| Crystal | Symmetry | Method | Unit-cell volume (Z = 2) [Å³] | Volume per atom [Å³] |
|---|---|---|---|---|
| Zr3Ga2 | P4/mbm | r²SCAN | 199.1 | 19.91 |